Calculated properties

Crystal & Symmetry & Theory & Result & observed \\
\hline
W2TaTi & P4mm, No. 99 & DFT (PBEsol) & wavenumber of the lowest-lying optical phonon at the Brillouin zone centre (negative if imaginary) 111.3 1/cm; phonon-limited in-plane resistivity ρ_ab at 300 K 15.44 μΩ-cm; phonon-limited resistivity along the c axis at 300 K 21.52 μΩ-cm; λ_e-ph 0.745; average distance an electron travels between collisions at 300 K 4.037 nm & - \\
cubic TiCaO3 & Pm-3m, No. 221 & DFT (PBEsol) & wavenumber of the lowest-lying optical phonon at the Brillouin zone centre (negative if imaginary) -143.2 1/cm; mean clamped-ion dielectric constant 6.286 & TiCaO3 (Pnma): electronic permittivity 6 (square of refractive index) \\